Q: What does HSE06 give for orthorhombic Zr₂AgIn [Cmmm]?
A: The unit cell volume (8 atoms) is 166.6 Å³.

Task: estimate the rigid-ion Morse (force field) result for tetragonal CaZn₂O₃ [I4/mmm].
Answer: cell volume 131.7 Å³ and number of atoms in the cell 12

Q: What does r2SCAN give for CdSc2O4 [Pnma]?
A: The unit cell volume is 326.8 Å³ and the number of atoms in the cell is 28.

Task: estimate the r2SCAN result for NaCl-type yttrium monobismuthide.
Answer: unit cell volume 252.7 Å³, number of formula units Z 4 and volume per atom 31.59 Å³

Task: estimate the LDA result for SnO [Pmn21].
Answer: unit cell volume (4 atoms) 69.09 Å³

Task: estimate the PBE result for γ-FeO(OH) [Cmc21].
Answer: cell volume 150.4 Å³ and number of atoms in the cell 16

Q: What does r2SCAN give for tetragonal HfZr₂N₄ [I4̄2d]?
A: The cell volume V is 308.0 Å³ and the number of formula units Z is 4.

Task: estimate the r2SCAN+rVV10 result for monoclinic AlHSe [C2/c].
Answer: cell volume (36 atoms) 541.8 Å³